First-principles data

At the rev-vdW-DF2 level, PbZrCSe in R3m shows a unit cell volume (hexagonal axes, Z = 3) of 279.5 Å³.
According to MACE-MPA-0 (machine-learned potential), rhombohedral GaBAs2 in R3m, No. 160 has a unit cell volume (hexagonal axes) of 444.5 Å³ and a number of atoms in the cell of 24.
According to CHGNet 0.3.0 (machine-learned potential), cubic SnNi2Nb in Fm-3m, No. 225 has a unit cell volume (Z = 4) of 237.7 Å³.
At the PBE level, orthorhombic Ga2RhHo in Cmcm, No. 63 shows a cell volume V (16 atoms) of 292.0 Å³.